First-principles data

r2SCAN meta-GGA predicts that monoclinic Bi₄NiS₇ (C2/m) has a principal EFG component Vzz at the Ni site of -8.51 ×10²¹ V/m², a Ni-site field-gradient asymmetry parameter of 0.02, an absolute value of the nuclear quadrupole coupling constant of nickel of 33.3 MHz and a highest nuclear quadrupole resonance frequency of nickel of 16.7 MHz.

r2SCAN meta-GGA predicts that MgZr5Zn4 (P4/mmm) has a principal EFG component Vzz at the Mg site of 0.73 ×10²¹ V/m², a Mg-site field-gradient asymmetry parameter of 0.00, an absolute value of the nuclear quadrupole coupling constant of magnesium of 3.50 MHz and a highest nuclear quadrupole resonance frequency of magnesium of 1.05 MHz.

r²SCAN+U predicts that K2NiF4-type dipotassium manganese tetrafluoride has a principal EFG component Vzz at the K site of -1.37 ×10²¹ V/m², a K-site field-gradient asymmetry parameter of 0.00, an absolute value of the nuclear quadrupole coupling constant of potassium of 2.00 MHz, a highest nuclear quadrupole resonance frequency of potassium of 0.998 MHz, a principal EFG component Vzz at the Mn site of -0.92 ×10²¹ V/m² and a Mn-site field-gradient asymmetry parameter of 0.00.

r2SCAN meta-GGA gives HfCoNiCu (Pmmm) a principal EFG component Vzz at the Hf site of -1.77 ×10²¹ V/m², a Hf-site field-gradient asymmetry parameter of 0.13, an absolute value of the nuclear quadrupole coupling constant of hafnium of 144 MHz, a highest nuclear quadrupole resonance frequency of hafnium of 30.9 MHz, a principal EFG component Vzz at the Co site of -4.04 ×10²¹ V/m² and a Co-site field-gradient asymmetry parameter of 0.04.

r2SCAN meta-GGA predicts that orthorhombic Y₇Ni₂S₂ (Imm2) has a principal EFG component Vzz at the Ni site of 4.11 ×10²¹ V/m², an absolute value of the nuclear quadrupole coupling constant of nickel of 16.1 MHz and a highest nuclear quadrupole resonance frequency of nickel of 8.46 MHz.

r2SCAN meta-GGA predicts that tetragonal Zr₄PtAu (P4/mcc) has a principal EFG component Vzz at the Zr site of 7.09 ×10²¹ V/m², a Zr-site field-gradient asymmetry parameter of 0.42, an absolute value of the nuclear quadrupole coupling constant of zirconium of 30.2 MHz and a highest nuclear quadrupole resonance frequency of zirconium of 8.76 MHz.

r²SCAN+rVV10 gives Rb3CeSc2S6 (C2/m) a principal EFG component Vzz at the Sc site of 0.58 ×10²¹ V/m², a Sc-site field-gradient asymmetry parameter of 0.14, an absolute value of the nuclear quadrupole coupling constant of scandium of 3.10 MHz and a highest nuclear quadrupole resonance frequency of scandium of 0.663 MHz.

r²SCAN+rVV10 gives rhombohedral Cs₄IrH₆ (R3̄c) a principal EFG component Vzz at the H site of 1.12 ×10²¹ V/m², a H-site field-gradient asymmetry parameter of 0.00, an absolute value of the nuclear quadrupole coupling constant of hydrogen of 0.078 MHz and a highest nuclear quadrupole resonance frequency of hydrogen of 0.058 MHz.

r2SCAN meta-GGA gives cubic RhPd₃ (Pm3̄m) a principal EFG component Vzz at the Rh site of 0.00 ×10²¹ V/m², a principal EFG component Vzz at the Pd site of -0.95 ×10²¹ V/m², a Pd-site field-gradient asymmetry parameter of 0.00, an absolute value of the nuclear quadrupole coupling constant of palladium of 15.1 MHz and a highest nuclear quadrupole resonance frequency of palladium of 4.54 MHz.

r2SCAN meta-GGA gives ZnTiO3 (P-1) a principal EFG component Vzz at the Zn site of -4.63 ×10²¹ V/m², a Zn-site field-gradient asymmetry parameter of 0.86, an absolute value of the nuclear quadrupole coupling constant of zinc of 13.7 MHz, a highest nuclear quadrupole resonance frequency of zinc of 3.70 MHz, a principal EFG component Vzz at the Ti site of 3.05 ×10²¹ V/m² and a Ti-site field-gradient asymmetry parameter of 0.74.

r2SCAN meta-GGA gives monoclinic bismuth metasilicate (C2/c) a principal EFG component Vzz at the Si site of -0.79 ×10²¹ V/m² and a Si-site field-gradient asymmetry parameter of 0.15.

r2SCAN meta-GGA gives tetragonal LaMg₂PtIn (I4mm) a principal EFG component Vzz at the La site of 9.62 ×10²¹ V/m², a La-site field-gradient asymmetry parameter of 0.00, an absolute value of the nuclear quadrupole coupling constant of lanthanum of 47.9 MHz, a highest nuclear quadrupole resonance frequency of lanthanum of 10.3 MHz, a principal EFG component Vzz at the Mg site of 0.82 ×10²¹ V/m² and a Mg-site field-gradient asymmetry parameter of 0.64.

r2SCAN meta-GGA predicts that monoclinic Ba₃SiO₃(PO₄)(OH) (C2) has a principal EFG component Vzz at the P site of -0.70 ×10²¹ V/m² and a P-site field-gradient asymmetry parameter of 1.

r²SCAN+rVV10 gives Ca2SnBr6 (P-31m) a principal EFG component Vzz at the Ca site of 0.67 ×10²¹ V/m², a Ca-site field-gradient asymmetry parameter of 0.00, an absolute value of the nuclear quadrupole coupling constant of calcium of 0.660 MHz, a highest nuclear quadrupole resonance frequency of calcium of 0.141 MHz, a principal EFG component Vzz at the Sn site of 2.30 ×10²¹ V/m² and a Sn-site field-gradient asymmetry parameter of 0.00.

r²SCAN+rVV10 gives triclinic C₉H₁₀N₄O₂S (P1̄) a principal EFG component Vzz at the S site of 20.9 ×10²¹ V/m², a S-site field-gradient asymmetry parameter of 0.61, an absolute value of the nuclear quadrupole coupling constant of sulfur of 35.1 MHz and a highest nuclear quadrupole resonance frequency of sulfur of 18.6 MHz.

r²SCAN+rVV10 gives Ba2Sr4Sb3F2 (I4/mmm) a principal EFG component Vzz at the Sr site of 4.21 ×10²¹ V/m², a Sr-site field-gradient asymmetry parameter of 0.24, an absolute value of the nuclear quadrupole coupling constant of strontium of 31.1 MHz, a highest nuclear quadrupole resonance frequency of strontium of 5.15 MHz, a principal EFG component Vzz at the F site of -2.03 ×10²¹ V/m² and a F-site field-gradient asymmetry parameter of 0.00.

r2SCAN meta-GGA predicts that tetragonal LiBaSF (P4/nmm) has a principal EFG component Vzz at the Li site of 0.045 ×10²¹ V/m², a Li-site field-gradient asymmetry parameter of 0.00, an absolute value of the nuclear quadrupole coupling constant of lithium of 0.043 MHz, a highest nuclear quadrupole resonance frequency of lithium of 0.022 MHz, a principal EFG component Vzz at the Ba site of 1.55 ×10²¹ V/m² and a Ba-site field-gradient asymmetry parameter of 0.00.

r2SCAN meta-GGA predicts that orthorhombic SrNiSn₃ (Cmmm) has a principal EFG component Vzz at the Sr site of -1.46 ×10²¹ V/m², a Sr-site field-gradient asymmetry parameter of 0.50, an absolute value of the nuclear quadrupole coupling constant of strontium of 10.7 MHz, a highest nuclear quadrupole resonance frequency of strontium of 1.75 MHz, a principal EFG component Vzz at the Ni site of -3.75 ×10²¹ V/m² and a Ni-site field-gradient asymmetry parameter of 0.29.

r2SCAN meta-GGA gives Sc3Ru2RhAl3 (P-62m) a principal EFG component Vzz at the Sc site of 1.12 ×10²¹ V/m², a Sc-site field-gradient asymmetry parameter of 0.99, an absolute value of the nuclear quadrupole coupling constant of scandium of 5.94 MHz, a highest nuclear quadrupole resonance frequency of scandium of 1.14 MHz, a principal EFG component Vzz at the Ru site of 6.82 ×10²¹ V/m² and a Ru-site field-gradient asymmetry parameter of 0.00.

r2SCAN meta-GGA predicts that orthorhombic MgInGaO₄ (Imma) has a principal EFG component Vzz at the Mg site of 0.77 ×10²¹ V/m², a Mg-site field-gradient asymmetry parameter of 0.30, an absolute value of the nuclear quadrupole coupling constant of magnesium of 3.69 MHz, a highest nuclear quadrupole resonance frequency of magnesium of 1.09 MHz, a principal EFG component Vzz at the In site of -2.84 ×10²¹ V/m² and an In-site field-gradient asymmetry parameter of 0.98.

r2SCAN meta-GGA gives CeTiAsO2 (Cmcm) a principal EFG component Vzz at the Ti site of -12.0 ×10²¹ V/m², a Ti-site field-gradient asymmetry parameter of 0.05, an absolute value of the nuclear quadrupole coupling constant of titanium of 71.9 MHz, a highest nuclear quadrupole resonance frequency of titanium of 15.4 MHz, a principal EFG component Vzz at the As site of -9.89 ×10²¹ V/m² and an As-site field-gradient asymmetry parameter of 0.06.

r2SCAN meta-GGA predicts that rhombohedral YPdAl₄Ge₂ (R3̄m) has a principal EFG component Vzz at the Y site of 0.94 ×10²¹ V/m², an Y-site field-gradient asymmetry parameter of 0.00, a principal EFG component Vzz at the Pd site of -1.23 ×10²¹ V/m², a Pd-site field-gradient asymmetry parameter of 0.00, an absolute value of the nuclear quadrupole coupling constant of palladium of 19.7 MHz and a highest nuclear quadrupole resonance frequency of palladium of 5.90 MHz.

r²SCAN+rVV10 gives rhombohedral Cs₃La₃HfS₈ (R3̄m) a principal EFG component Vzz at the Cs site of -14.6 ×10²¹ V/m², a Cs-site field-gradient asymmetry parameter of 0.19, an absolute value of the nuclear quadrupole coupling constant of cesium of 1.21 MHz, a highest nuclear quadrupole resonance frequency of cesium of 0.259 MHz, a principal EFG component Vzz at the La site of 9.86 ×10²¹ V/m² and a La-site field-gradient asymmetry parameter of 0.12.

r²SCAN+rVV10 predicts that triclinic C₄H₁₄MoN₂S₄ (P1̄) has a principal EFG component Vzz at the Mo site of -0.88 ×10²¹ V/m², a Mo-site field-gradient asymmetry parameter of 0.34, an absolute value of the nuclear quadrupole coupling constant of molybdenum of 0.467 MHz and a highest nuclear quadrupole resonance frequency of molybdenum of 0.137 MHz.